DFT results

| compound | space group | method | result |
|---|---|---|---|
| Hf₃CoN | Cmcm, no. 63 | r²SCAN | cobalt electric field gradient (Vzz) 7.03 ×10²¹ V/m²; ηQ(Co) 0.87; Co NQCC (absolute value) 71.4 MHz; maximum cobalt nuclear quadrupole resonance (NQR) frequency 14.1 MHz; nitrogen electric field gradient (Vzz) -0.53 ×10²¹ V/m²; ηQ(N) 0.53 |
| C₆H₁₂CaN₄O₉S₂ | P1̄, no. 2 | r2SCAN+rVV10 | calcium electric field gradient (Vzz) -0.87 ×10²¹ V/m²; ηQ(Ca) 0.63; Ca NQCC (absolute value) 0.861 MHz; maximum calcium nuclear quadrupole resonance (NQR) frequency 0.177 MHz |
| Hf₂ZrGaN | Cmcm, no. 63 | r²SCAN | nitrogen electric field gradient (Vzz) 0.82 ×10²¹ V/m²; ηQ(N) 0.81; N NQCC (absolute value) 0.405 MHz; maximum nitrogen nuclear quadrupole resonance (NQR) frequency 0.386 MHz |
| Ba6Bi2SbAs | P21/c | r2SCAN+rVV10 | bismuth electric field gradient (Vzz) -14.8 ×10²¹ V/m²; ηQ(Bi) 0.54; Bi NQCC (absolute value) 151 MHz; maximum bismuth nuclear quadrupole resonance (NQR) frequency 24.6 MHz; antimony electric field gradient (Vzz) 8.06 ×10²¹ V/m²; ηQ(Sb) 0.37 |
| Mo₂Rh₉Cu | P4/mmm, no. 123 | r²SCAN | molybdenum electric field gradient (Vzz) 0.94 ×10²¹ V/m²; ηQ(Mo) 0.00; Mo NQCC (absolute value) 0.498 MHz; maximum molybdenum nuclear quadrupole resonance (NQR) frequency 0.149 MHz; copper electric field gradient (Vzz) 1.18 ×10²¹ V/m²; ηQ(Cu) 0.00 |
| La₃ScAl₂O₉ | P3̄m1, no. 164 | r²SCAN | scandium electric field gradient (Vzz) -0.85 ×10²¹ V/m²; ηQ(Sc) 0.00; Sc NQCC (absolute value) 4.54 MHz; maximum scandium nuclear quadrupole resonance (NQR) frequency 0.974 MHz; aluminum electric field gradient (Vzz) 0.117 ×10²¹ V/m²; ηQ(Al) 0.00 |
| Sc₃Co₂Cu | P4/mmm, no. 123 | r²SCAN | cobalt electric field gradient (Vzz) 0.68 ×10²¹ V/m²; ηQ(Co) 0.00; Co NQCC (absolute value) 6.91 MHz; maximum cobalt nuclear quadrupole resonance (NQR) frequency 1.48 MHz; copper electric field gradient (Vzz) -1.49 ×10²¹ V/m²; ηQ(Cu) 0.00 |
| Rb₂NpIr₃O₁₂ | R3̄m, no. 166 | r²SCAN | rubidium electric field gradient (Vzz) 0.32 ×10²¹ V/m²; ηQ(Rb) 0.73; Rb NQCC (absolute value) 1.04 MHz; maximum rubidium nuclear quadrupole resonance (NQR) frequency 0.566 MHz |
| CsLiMoBr₆ | C2, no. 5 | r2SCAN+U+rVV10 | cesium electric field gradient (Vzz) -6.50 ×10²¹ V/m²; ηQ(Cs) 0.13; Cs NQCC (absolute value) 0.539 MHz; maximum cesium nuclear quadrupole resonance (NQR) frequency 0.115 MHz; lithium electric field gradient (Vzz) 0.026 ×10²¹ V/m²; ηQ(Li) 0.46 |
| Sr4In3 | R-3 | r²SCAN | indium electric field gradient (Vzz) -11.8 ×10²¹ V/m²; ηQ(In) 0.38; In NQCC (absolute value) 220 MHz; maximum indium nuclear quadrupole resonance (NQR) frequency 36.2 MHz |
| Rb₂Y₂SeS₃ | P3m1, no. 156 | r2SCAN+rVV10 | selenium electric field gradient (Vzz) 1.14 ×10²¹ V/m²; ηQ(Se) 0.00 |
| Y₂RuPt₃Ge₄ | P4̄m2, no. 115 | r²SCAN | yttrium electric field gradient (Vzz) 2.78 ×10²¹ V/m²; ηQ(Y) 0.39; ηQ(Ru) 0.00 |
| WNiSi | Pnma, no. 62 | r²SCAN | silicon electric field gradient (Vzz) 1.30 ×10²¹ V/m²; ηQ(Si) 0.26 |
| Sr₃PtGa₃Ge₂ | P6̄2m, no. 189 | r²SCAN | strontium electric field gradient (Vzz) 2.35 ×10²¹ V/m²; ηQ(Sr) 0.83; Sr NQCC (absolute value) 17.3 MHz; maximum strontium nuclear quadrupole resonance (NQR) frequency 2.72 MHz; gallium electric field gradient (Vzz) -6.10 ×10²¹ V/m²; ηQ(Ga) 0.35 |
| CaFe2Ga2C | P4/mmm | r²SCAN | gallium electric field gradient (Vzz) -2.24 ×10²¹ V/m²; ηQ(Ga) 0.10; Ga NQCC (absolute value) 9.28 MHz; maximum gallium nuclear quadrupole resonance (NQR) frequency 4.65 MHz; carbon electric field gradient (Vzz) 3.23 ×10²¹ V/m²; ηQ(C) 0.04 |
| CH₈BeF₄LiNO | P2₁/c, no. 14 | r2SCAN+rVV10 | lithium electric field gradient (Vzz) -0.066 ×10²¹ V/m²; ηQ(Li) 0.51; Li NQCC (absolute value) 0.064 MHz; maximum lithium nuclear quadrupole resonance (NQR) frequency 0.034 MHz; beryllium electric field gradient (Vzz) -0.119 ×10²¹ V/m²; ηQ(Be) 0.75 |
| ErSeI | Pmmn | r2SCAN+rVV10 | selenium electric field gradient (Vzz) 1.64 ×10²¹ V/m²; ηQ(Se) 0.32; iodine electric field gradient (Vzz) -13.7 ×10²¹ V/m²; ηQ(I) 0.17; I NQCC (absolute value) 228 MHz; maximum iodine nuclear quadrupole resonance (NQR) frequency 68.0 MHz |
| CaMgAu₆ | P4/mmm, no. 123 | r²SCAN | calcium electric field gradient (Vzz) 0.15 ×10²¹ V/m²; ηQ(Ca) 0.00; Ca NQCC (absolute value) 0.152 MHz; maximum calcium nuclear quadrupole resonance (NQR) frequency 0.033 MHz; magnesium electric field gradient (Vzz) -0.23 ×10²¹ V/m²; ηQ(Mg) 0.00 |
| Ba₂Bi₄Sb | I4/mmm, no. 139 | r2SCAN+rVV10 | barium electric field gradient (Vzz) 7.17 ×10²¹ V/m²; ηQ(Ba) 0.75; Ba NQCC (absolute value) 40.9 MHz; maximum barium nuclear quadrupole resonance (NQR) frequency 22.3 MHz; bismuth electric field gradient (Vzz) -73.4 ×10²¹ V/m²; ηQ(Bi) 0.84 |
| BaSr₂In₂ | P4/mbm, no. 127 | r²SCAN | barium electric field gradient (Vzz) 10.1 ×10²¹ V/m²; ηQ(Ba) 0.00; Ba NQCC (absolute value) 57.7 MHz; maximum barium nuclear quadrupole resonance (NQR) frequency 28.8 MHz; strontium electric field gradient (Vzz) 5.21 ×10²¹ V/m²; ηQ(Sr) 0.25 |
| Mg₂Pd₉Sn | P4/mmm, no. 123 | r²SCAN | magnesium electric field gradient (Vzz) 0.08 ×10²¹ V/m²; ηQ(Mg) 0.00; Mg NQCC (absolute value) 0.366 MHz; maximum magnesium nuclear quadrupole resonance (NQR) frequency 0.110 MHz; tin electric field gradient (Vzz) -1.13 ×10²¹ V/m²; ηQ(Sn) 0.00 |
| KNaTl₂Br₈ | I4̄, no. 82 | r2SCAN+rVV10 | potassium electric field gradient (Vzz) 0.21 ×10²¹ V/m²; ηQ(K) 0.00; K NQCC (absolute value) 0.311 MHz; maximum potassium nuclear quadrupole resonance (NQR) frequency 0.155 MHz; sodium electric field gradient (Vzz) 0.21 ×10²¹ V/m²; ηQ(Na) 0.00 |
| C₁₆H₁₆F₃NO₄ | P1̄, no. 2 | r2SCAN+rVV10 | nitrogen electric field gradient (Vzz) -7.61 ×10²¹ V/m²; ηQ(N) 0.09; N NQCC (absolute value) 3.76 MHz; maximum nitrogen nuclear quadrupole resonance (NQR) frequency 2.91 MHz |
| defect chalcopyrite zinc thiogallate | I4̄, no. 82 | r²SCAN | zinc electric field gradient (Vzz) 0.91 ×10²¹ V/m²; ηQ(Zn) 0.00; Zn NQCC (absolute value) 2.67 MHz; maximum zinc nuclear quadrupole resonance (NQR) frequency 0.802 MHz; sulfur electric field gradient (Vzz) -9.99 ×10²¹ V/m²; ηQ(S) 0.50 |
| Na₂WTe₄O₁₂ | C2/c, no. 15 | r²SCAN | sodium electric field gradient (Vzz) 1.00 ×10²¹ V/m²; ηQ(Na) 0.67; Na NQCC (absolute value) 2.52 MHz; maximum sodium nuclear quadrupole resonance (NQR) frequency 1.35 MHz; tungsten electric field gradient (Vzz) -9.77 ×10²¹ V/m²; ηQ(W) 0.60 |
| MgFeIr₆ | P4/mmm, no. 123 | r²SCAN | magnesium electric field gradient (Vzz) 0.16 ×10²¹ V/m²; ηQ(Mg) 0.17; Mg NQCC (absolute value) 0.782 MHz; maximum magnesium nuclear quadrupole resonance (NQR) frequency 0.233 MHz; iron electric field gradient (Vzz) -0.67 ×10²¹ V/m² |
| Sc₄Pd₂Cu | R3̄m, no. 166 | r²SCAN | palladium electric field gradient (Vzz) 0.47 ×10²¹ V/m²; ηQ(Pd) 0.00; Pd NQCC (absolute value) 7.44 MHz; maximum palladium nuclear quadrupole resonance (NQR) frequency 2.23 MHz; copper electric field gradient (Vzz) 0.22 ×10²¹ V/m²; ηQ(Cu) 0.00 |
| ZrPd₉Al₂ | P4/mmm, no. 123 | r²SCAN | zirconium electric field gradient (Vzz) 0.02 ×10²¹ V/m²; aluminum electric field gradient (Vzz) 0.01 ×10²¹ V/m² |
| Zr₂AuC | Cmcm, no. 63 | r²SCAN | carbon electric field gradient (Vzz) 0.50 ×10²¹ V/m²; ηQ(C) 0.28 |
| Ca₂Rh₃Ir | P6₃/mmc, no. 194 | r²SCAN | calcium electric field gradient (Vzz) 0.49 ×10²¹ V/m²; ηQ(Ca) 0.00; Ca NQCC (absolute value) 0.485 MHz; maximum calcium nuclear quadrupole resonance (NQR) frequency 0.104 MHz; rhodium electric field gradient (Vzz) 3.08 ×10²¹ V/m² |
| Pd₆Au₅Te | Immm, no. 71 | r²SCAN | tellurium electric field gradient (Vzz) -7.36 ×10²¹ V/m²; ηQ(Te) 0.77 |
| EuCu2Sn2 | C2/m | r²SCAN | europium electric field gradient (Vzz) 5.73 ×10²¹ V/m²; ηQ(Eu) 0.87; Eu NQCC (absolute value) 125 MHz; maximum europium nuclear quadrupole resonance (NQR) frequency 33.8 MHz; copper electric field gradient (Vzz) 1.93 ×10²¹ V/m²; ηQ(Cu) 0.76 |